Calculated properties

PtPd2NiGe4 in Pm by PBEsol+DMFT => coefficient of the T-linear term in the electronic heat capacity 5.768 mJ/(mol K²)
tetragonal intermetallic Y5Pd4Au in P4/mmm, No. 123 by r²SCAN => E_hull 39 meV atom⁻¹, cohesive energy (E_coh) 4.93 eV/atom, DOS at EF 0.58 per eV per atom, bare linear specific-heat coefficient γb 13.7 mJ/(mol K²), crystal density 8.15 g/cm³, formation energy with SOC -0.895 eV/atom
tetragonal intermetallic LaRhCuGa2 in I-4m2, No. 119 by r²SCAN => E_hull 81 meV atom⁻¹, cohesive energy (E_coh) 4.40 eV/atom, DOS at EF 0.95 per eV per atom, bare linear specific-heat coefficient γb 11.15 mJ/(mol K²), crystal density 7.87 g/cm³
tetragonal lead europium copper fluoride PbEuCu2F8 in I422, No. 97 by r²SCAN => E_hull 11 meV atom⁻¹, cohesive energy (E_coh) 4.32 eV/atom, DOS at EF 0.64 per eV per atom, bare linear specific-heat coefficient γb 18.2 mJ/(mol K²), crystal density 6.23 g/cm³, formation energy with SOC -2.638 eV/atom
amorphous N17O5Si78 (mass density 2.291 g cm⁻³) by r²SCAN+rVV10 (remark: a learned potential made the glass) => vibrational entropy at 300 K 2.12 k_B per atom, ZPE 73.1 meV atom⁻¹
Y2ZrCo2 in P4/mbm by r²SCAN => E_hull 155 meV atom⁻¹, cohesive energy (E_coh) 4.70 eV/atom, DOS at EF 0.94 per eV per atom, bare linear specific-heat coefficient γb 11.10 mJ/(mol K²), crystal density 6.24 g/cm³
tetragonal intermetallic V5WAl2 in P-4m2, No. 115 by r²SCAN => E_hull 84 meV atom⁻¹, cohesive energy (E_coh) 4.98 eV/atom, DOS at EF 1.10 per eV per atom, bare linear specific-heat coefficient γb 20.80 mJ/(mol K²), crystal density 7.29 g/cm³, formation energy with SOC -0.164 eV/atom
Co2Rh4Ni5 in P-1 by PBEsol+DMFT => coefficient of the T-linear term in the electronic heat capacity 113.6 mJ/(mol K²)
orthorhombic intermetallic TiIn2Sn in Pbam, No. 55 by PET-OMat, harmonic, on a structure that the potential relaxed and DFT didn't => MLIP ratio of the top to the bottom of the first phonon gap (1 if gapless) 1, MLIP zero-point energy E_ZPE 22.1 meV atom⁻¹, harmonic lattice entropy at 298 K from ML force field phonons 166.8 J/(mol K)
tetragonal intermetallic Y3CoZn2 in P4/mmm, No. 123, at a pressure of 3 GPa by PBEsol+DMFT => coefficient of the T-linear term in the electronic heat capacity 17.988 mJ/(mol K²)
MnFeGe2 in P4/mmm, -2.25% biaxial strain in the (100) plane by PBEsol+DMFT => coefficient of the T-linear term in the electronic heat capacity 14.216 mJ/(mol K²)
tetragonal intermetallic La2Lu5Pd4 in I4/mmm, No. 139, element: La by a learned potential, harmonic, on a structure that the potential relaxed and DFT didn't => MLIP ratio of the top to the bottom of the first phonon gap (1 if gapless) 1, MLIP zero-point energy E_ZPE 15.6 meV atom⁻¹, harmonic lattice entropy at 298 K from ML force field phonons 539 J/(mol K), centroid of the La partial VDOS from a machine-learned force field (MLFF) 62 cm⁻¹